DFT results

According to r²SCAN, Ba₂ScPd₄Sb₃ in P-4m2, #115 has a wavelength at the reflectance minimum of 430 nm and a reflectivity at the bottom of the spectral dip of 31 %.

At the r²SCAN level, Hf₃Sn in Pm-3m, #221 shows a wavelength at the reflectance minimum of 560 nm and a reflectivity at the bottom of the spectral dip of 46 %.

According to r²SCAN, Sc₂AuAl₃ in R-3m, #166 has a wavelength at the reflectance minimum of 390 nm and a reflectivity at the bottom of the spectral dip of 39 %.

At the r²SCAN level, BaBiO₃ in C2/m, #12 shows a wavelength at the reflectance minimum of 440 nm and a reflectivity at the bottom of the spectral dip of 11 %.

At the r²SCAN level, Sr₂AuZn₄Ge₃ in P-4m2, #115 shows a wavelength at the reflectance minimum of 700 nm and a reflectivity at the bottom of the spectral dip of 42 %.

According to r²SCAN, Y₂NiRuAl in Imm2, #44 has a wavelength at the reflectance minimum of 630 nm and a reflectivity at the bottom of the spectral dip of 51 %.

At the r²SCAN level, rhombohedral Gd₂Fe₁₇ in R-3m, #166 shows a wavelength at the reflectance minimum of 430 nm and a reflectivity at the bottom of the spectral dip of 51 %.

At the r²SCAN+U level, CaCuMg₆O₈ in P4/mmm, #123 shows a wavelength at the reflectance minimum of 700 nm and a reflectivity at the bottom of the spectral dip of 5 %.

At the r²SCAN+U level, Sr2MnPtO6 in I4/m shows a wavelength at the reflectance minimum of 430 nm and a reflectivity at the bottom of the spectral dip of 18 %.

At the r²SCAN level, BaPtZn2P in I4mm shows a wavelength at the reflectance minimum of 600 nm and a reflectivity at the bottom of the spectral dip of 38 %.

At the r²SCAN level, YPd₂Zn₉ in I4₁/amd, #141 shows a wavelength at the reflectance minimum of 460 nm and a reflectivity at the bottom of the spectral dip of 53 %.

According to r²SCAN, Sc4Ir7Ga6 in Im-3m has a wavelength at the reflectance minimum of 650 nm and a reflectivity at the bottom of the spectral dip of 39 %.

At the r²SCAN level, SmAu₂Al₂ in P4/nmm, #129 shows a wavelength at the reflectance minimum of 400 nm and a reflectivity at the bottom of the spectral dip of 40 %.

According to r²SCAN, SrPd₂Ag₃ in P6/mmm, #191 has a wavelength at the reflectance minimum of 420 nm and a reflectivity at the bottom of the spectral dip of 38 %.

At the r²SCAN+rVV10 level, Ti₃Te₄Se₂ in P3m1, #156 shows a wavelength at the reflectance minimum of 460 nm and a reflectivity at the bottom of the spectral dip of 32 %.

At the r²SCAN level, YMgCuIn in F-43m, #216 shows a wavelength at the reflectance minimum of 580 nm and a reflectivity at the bottom of the spectral dip of 42 %.

According to r²SCAN+rVV10, FrTlH in R-3m, #166 has a wavelength at the reflectance minimum of 520 nm and a reflectivity at the bottom of the spectral dip of 34 %.

According to r²SCAN, ZrTa3C4 in I4/mmm has a wavelength at the reflectance minimum of 460 nm and a reflectivity at the bottom of the spectral dip of 25 %.

According to r²SCAN+rVV10, La₇Bi₃N₂ in I4/mmm, #139 has a wavelength at the reflectance minimum of 660 nm and a reflectivity at the bottom of the spectral dip of 26 %.

According to r²SCAN, ScMgNiPt in F-43m, #216 has a wavelength at the reflectance minimum of 460 nm and a reflectivity at the bottom of the spectral dip of 36 %.

According to r²SCAN, LaTa₂Ru₃ in P4/mmm, #123 has a wavelength at the reflectance minimum of 490 nm and a reflectivity at the bottom of the spectral dip of 52 %.

According to r²SCAN, VWRu₂ in P4/mmm, #123 has a wavelength at the reflectance minimum of 420 nm and a reflectivity at the bottom of the spectral dip of 61 %.

At the r²SCAN level, Sr2RhPdIn4 in Amm2 shows a wavelength at the reflectance minimum of 550 nm and a reflectivity at the bottom of the spectral dip of 47 %.

According to r²SCAN, Sc₄Rh₂CuZn in R-3m, #166 has a wavelength at the reflectance minimum of 430 nm and a reflectivity at the bottom of the spectral dip of 34 %.

According to r²SCAN, SrIr₄Zn₈ in I4/mmm, #139 has a wavelength at the reflectance minimum of 450 nm and a reflectivity at the bottom of the spectral dip of 37 %.

According to r²SCAN, L12 Ti₃Al in Pm-3m, #221 has a wavelength at the reflectance minimum of 440 nm and a reflectivity at the bottom of the spectral dip of 51 %.

According to r²SCAN, Nb₂Ru₂Zn in Cmcm, #63 has a wavelength at the reflectance minimum of 700 nm and a reflectivity at the bottom of the spectral dip of 55 %.

According to r²SCAN, Y₂Fe₃Al in P6₃/mmc, #194 has a wavelength at the reflectance minimum of 470 nm and a reflectivity at the bottom of the spectral dip of 51 %.

According to r²SCAN+rVV10, Ba₄Se₂IBr in P2/m, #10 has a wavelength at the reflectance minimum of 560 nm and a reflectivity at the bottom of the spectral dip of 2 %.

According to r²SCAN, Hf₂TiNi₃ in Pmmn, #59 has a wavelength at the reflectance minimum of 460 nm and a reflectivity at the bottom of the spectral dip of 48 %.

According to r²SCAN, PuAlSiH in P-6m2, #187 has a wavelength at the reflectance minimum of 630 nm and a reflectivity at the bottom of the spectral dip of 43 %.

According to r²SCAN, Sc4Rh2PdCu in R-3m has a wavelength at the reflectance minimum of 480 nm and a reflectivity at the bottom of the spectral dip of 29 %.